When Al1 Au6 Y2 in P-3m1 is calculated with r2SCAN meta-GGA, the average Bader volume per Y atom is 15.2 Å^3, the average Bader volume per Au atom is 23.9 Å^3 and the average Bader volume per Al atom is 6.4 Å^3.
When Cs1 Er1 Te3 Zn1 in Cmcm is calculated with r2SCAN+rVV10, the average Bader volume per Cs atom is 38.8 Å^3, the average Bader volume per Er atom is 16.7 Å^3, the average Bader volume per Zn atom is 16.3 Å^3 and the average Bader volume per Te atom is 46.2 Å^3.
We ran r2SCAN meta-GGA on Au2 Bi1 Ca5 in I4/mcm and found that its average Bader volume per Ca atom is 17.3 Å^3, its average Bader volume per Au atom is 43.8 Å^3 and its average Bader volume per Bi atom is 62.2 Å^3.
When Mo1 O6 Sc1 W1 in P-31c is calculated with r2SCAN+U, the average Bader volume per Sc atom is 8.3 Å^3, the average Bader volume per W atom is 8.5 Å^3, the average Bader volume per Mo atom is 12.8 Å^3 and the average Bader volume per O atom is 12.5 Å^3.
When RbAgNpSe3 in Cmcm is calculated with r2SCAN+rVV10, the average Bader volume per Rb atom is 27.6 Å^3, the average Bader volume per Ag atom is 20.6 Å^3, the average Bader volume per Np atom is 20.2 Å^3 and the average Bader volume per Se atom is 33.6 Å^3.
We ran r2SCAN+rVV10 on Ge2 Rb2 S5 in C2/c and found that its average Bader volume per Rb atom is 28.4 Å^3, its average Bader volume per Ge atom is 12.8 Å^3 and its average Bader volume per S atom is 34.7 Å^3.
When LaMgAuZn2 in Imm2 is calculated with r2SCAN meta-GGA, the average Bader volume per La atom is 23.4 Å^3, the average Bader volume per Mg atom is 7.1 Å^3, the average Bader volume per Au atom is 31.1 Å^3 and the average Bader volume per Zn atom is 22.6 Å^3.
When Au2 In1 Sc3 in P4/mmm is calculated with r2SCAN meta-GGA, the average Bader volume per Sc atom is 11.7 Å^3, the average Bader volume per Au atom is 28.5 Å^3 and the average Bader volume per In atom is 30.3 Å^3.
When Al2 Ba1 Pt3 in P6/mmm is calculated with r2SCAN meta-GGA, the average Bader volume per Ba atom is 23.2 Å^3, the average Bader volume per Pt atom is 25.9 Å^3 and the average Bader volume per Al atom is 6.5 Å^3.
When Ba2InAl in Amm2 is calculated with r2SCAN meta-GGA, the average Bader volume per Ba atom is 34.5 Å^3, the average Bader volume per In atom is 46.3 Å^3 and the average Bader volume per Al atom is 40.3 Å^3.
When C2 Pd1 Ti3 in P63/mmc is calculated with r2SCAN meta-GGA, the average Bader volume per Ti atom is 8.7 Å^3, the average Bader volume per Pd atom is 21.4 Å^3 and the average Bader volume per C atom is 12.7 Å^3.
When Sc3Sb2Te in P63/mmc is calculated with r2SCAN+rVV10, the average Bader volume per Sc atom is 12.2 Å^3, the average Bader volume per Sb atom is 37.9 Å^3 and the average Bader volume per Te atom is 38.8 Å^3.
We ran r2SCAN+U on F5 Na2 V1 in C2/c and found that its average Bader volume per Na atom is 8.5 Å^3, its average Bader volume per V atom is 7.8 Å^3 and its average Bader volume per F atom is 16.0 Å^3.
We ran r2SCAN meta-GGA on Ba2 Br1 Gd1 O3 in P4/nmm and found that its average Bader volume per Ba atom is 25.7 Å^3, its average Bader volume per Gd atom is 14.6 Å^3, its average Bader volume per O atom is 16.7 Å^3 and its average Bader volume per Br atom is 36.3 Å^3.
When F13 Hf2 K5 in C2/m is calculated with r2SCAN meta-GGA, the average Bader volume per K atom is 19.1 Å^3, the average Bader volume per Hf atom is 9.7 Å^3 and the average Bader volume per F atom is 15.9 Å^3.
When C20H18O2 in P21/c is calculated with r2SCAN+rVV10, the average Bader volume per C atom is 10.6 Å^3, the average Bader volume per H atom is 6.5 Å^3 and the average Bader volume per O atom is 14.0 Å^3.
We ran r2SCAN meta-GGA on CoRh4Zn2Ge in P4/mmm and found that its average Bader volume per Co atom is 10.5 Å^3, its average Bader volume per Rh atom is 15.8 Å^3, its average Bader volume per Zn atom is 10.2 Å^3 and its average Bader volume per Ge atom is 12.0 Å^3.
We ran r2SCAN meta-GGA on CaY2S4 in Pnma and found that its average Bader volume per Ca atom is 13.8 Å^3, its average Bader volume per Y atom is 14.4 Å^3 and its average Bader volume per S atom is 30.9 Å^3.
We ran r2SCAN meta-GGA on Nb1 Pd1 Pt1 Rh1 in I-4m2 and found that its average Bader volume per Nb atom is 12.2 Å^3, its average Bader volume per Rh atom is 15.5 Å^3, its average Bader volume per Pd atom is 15.1 Å^3 and its average Bader volume per Pt atom is 17.9 Å^3.
When Er4 Sb3 in I-43d is calculated with r2SCAN+rVV10, the average Bader volume per Er atom is 18.1 Å^3 and the average Bader volume per Sb atom is 37.3 Å^3.
When La3 Sc1 Se8 Sr3 in R-3m is calculated with r2SCAN+rVV10, the average Bader volume per Sr atom is 19.4 Å^3, the average Bader volume per La atom is 23.1 Å^3, the average Bader volume per Sc atom is 11.6 Å^3 and the average Bader volume per Se atom is 38.3 Å^3.
We ran r2SCAN meta-GGA on Au4 Sn4 Zr3 in I-42m and found that its average Bader volume per Zr atom is 15.5 Å^3, its average Bader volume per Au atom is 28.9 Å^3 and its average Bader volume per Sn atom is 26.4 Å^3.
When Ti5Si2Sb in I4/mcm is calculated with r2SCAN meta-GGA, the average Bader volume per Ti atom is 12.2 Å^3, the average Bader volume per Si atom is 20.8 Å^3 and the average Bader volume per Sb atom is 29.2 Å^3.
We ran r2SCAN meta-GGA on Cu1 Zr4 in I4/m and found that its average Bader volume per Zr atom is 21.0 Å^3 and its average Bader volume per Cu atom is 20.2 Å^3.
When gold(III) bromide (AuBr3) in P21/c is calculated with r2SCAN+rVV10, the average Bader volume per Au atom is 21.1 Å^3 and the average Bader volume per Br atom is 32.6 Å^3.
We ran r2SCAN+rVV10 on C5H6ClN3O in P21/c and found that its average Bader volume per C atom is 7.5 Å^3, its average Bader volume per H atom is 5.0 Å^3, its average Bader volume per O atom is 13.7 Å^3, its average Bader volume per N atom is 16.4 Å^3 and its average Bader volume per Cl atom is 28.5 Å^3.
We ran r2SCAN+rVV10 on Ba1 Cu1 S3 in P21 and found that its average Bader volume per Ba atom is 26.3 Å^3, its average Bader volume per Cu atom is 13.8 Å^3 and its average Bader volume per S atom is 26.7 Å^3.
We ran r2SCAN meta-GGA on As2 Cu1 La1 in Fmm2 and found that its average Bader volume per La atom is 21.4 Å^3, its average Bader volume per Cu atom is 13.3 Å^3 and its average Bader volume per As atom is 24.6 Å^3.
We ran r2SCAN meta-GGA on La2 Zn1 in C2/m and found that its average Bader volume per La atom is 31.3 Å^3 and its average Bader volume per Zn atom is 27.6 Å^3.
We ran r2SCAN meta-GGA on Ca2 Fe1 Ge3 Pt4 in P-4m2 and found that its average Bader volume per Ca atom is 13.3 Å^3, its average Bader volume per Fe atom is 12.6 Å^3, its average Bader volume per Pt atom is 24.0 Å^3 and its average Bader volume per Ge atom is 16.1 Å^3.
We ran r2SCAN meta-GGA on Co5Zn2SiB2 in P4/mbm and found that its average Bader volume per Co atom is 10.6 Å^3, its average Bader volume per Zn atom is 10.1 Å^3, its average Bader volume per Si atom is 10.6 Å^3 and its average Bader volume per B atom is 7.1 Å^3.
When Cu1 In2 Pd9 in P4/mmm is calculated with r2SCAN meta-GGA, the average Bader volume per Pd atom is 16.0 Å^3, the average Bader volume per Cu atom is 11.4 Å^3 and the average Bader volume per In atom is 14.4 Å^3.